Pt3RhV2 [Pmm2, orthorhombic] by WC (remark: doubtful: it includes the strain energy of another functional's geometry) => heat of formation -0.52 eV atom⁻¹
rubidium lead fluoride (RbPbF3) [R3c, rhombohedral] by r2SCAN => heat of formation -2.69 eV atom⁻¹
InLi2Ca [Fm-3m, cubic] by rSCAN => heat of formation -0.35 eV atom⁻¹
Li2Zr2N3 [R-3m] by r2SCAN+rVV10 => heat of formation -1.53 eV atom⁻¹
ZnIn2S4 [R3m] by r2SCAN+rVV10 => heat of formation -0.76 eV atom⁻¹
KCu3Ni3ScP8O28 [P1, triclinic] by r2SCAN+U => heat of formation -2.21 eV atom⁻¹
Bi3Sc3Cd3SeS2 [Cm, monoclinic] by r2SCAN => heat of formation -0.64 eV atom⁻¹
Zn3IrNi12 [P4/mmm, tetragonal] by r2SCAN => heat of formation -0.08 eV atom⁻¹